We ran r²SCAN on trigonal Ba<sub>3</sub>Pt<sub>4</sub>In<sub>2</sub>Ga<sub>2</sub> [P-3m1] and found that its unscreened plasma energy of free electrons is 3.98 eV, its least unscreened plasma energy over polarisations is 3.10 eV, its lowest plasmon is 9.93 eV, its plasmonic quality −ε1/ε2 at 633 nm is 0.24, its sunlight absorbed by an opaque piece is 41 % and its daylight through a 10 nm film is 33 %.
When Ba2Au6ZnSi [Fm-3m] is calculated with r²SCAN, the unscreened plasma energy of free electrons is 4.81 eV, the lowest plasmon is 10.17 eV, the plasmonic quality −ε1/ε2 at 633 nm is 0.34, the sunlight absorbed by an opaque piece is 39 %, the daylight through a 10 nm film is 54 % and the mean interband ε2 from 800 to 2500 nm is 28.
When Sc5Cu2Ga5 [C2/m] is calculated with r²SCAN, the unscreened plasma energy of free electrons is 3.08 eV, the least unscreened plasma energy over polarisations is 2.77 eV, the lowest plasmon is 14.32 eV, the sunlight absorbed by an opaque piece is 45 %, the daylight through a 10 nm film is 22 % and the width of hyperbolic range is 0.00 eV.
When orthorhombic Y<sub>3</sub>GaTe<sub>2</sub> [Immm] is calculated with r2SCAN+rVV10, the unscreened plasma energy of free electrons is 2.23 eV, the least unscreened plasma energy over polarisations is 1.74 eV, the lowest plasmon is 14.96 eV, the sunlight absorbed by an opaque piece is 59 %, the daylight through a 10 nm film is 45 % and the width of hyperbolic range is 0.00 eV.
When cubic Sc<sub>7</sub>Bi [Fm-3m] is calculated with r²SCAN, the unscreened plasma energy of free electrons is 2.36 eV, the lowest plasmon is 13.50 eV, the plasmonic quality −ε1/ε2 at 633 nm is 0.24, the sunlight absorbed by an opaque piece is 43 %, the daylight through a 10 nm film is 30 % and the mean interband ε2 from 800 to 2500 nm is 37.
When tetragonal Mg<sub>2</sub>ZrRh<sub>4</sub>Ge [P4/mmm] is calculated with r²SCAN, the unscreened plasma energy of free electrons is 3.37 eV, the least unscreened plasma energy over polarisations is 3.26 eV, the lowest plasmon is 16.20 eV, the sunlight absorbed by an opaque piece is 47 %, the daylight through a 10 nm film is 21 % and the width of hyperbolic range is 0.00 eV.
When monoclinic Ti<sub>3</sub>CTe<sub>3</sub> [P2<sub>1</sub>/m] is calculated with r2SCAN+rVV10, the unscreened plasma energy of free electrons is 2.12 eV, the least unscreened plasma energy over polarisations is 0.56 eV, the lowest plasmon is 18.71 eV, the sunlight absorbed by an opaque piece is 53 %, the daylight through a 10 nm film is 33 % and the width of hyperbolic range is 0.31 eV.
We ran r²SCAN on hexagonal CoAl<sub>3</sub> [P6<sub>3</sub>/mmc] and found that its unscreened plasma energy of free electrons is 3.72 eV, its least unscreened plasma energy over polarisations is 3.57 eV, its lowest plasmon is 18.00 eV, its sunlight absorbed by an opaque piece is 53 %, its daylight through a 10 nm film is 20 % and its width of hyperbolic range is 0.00 eV.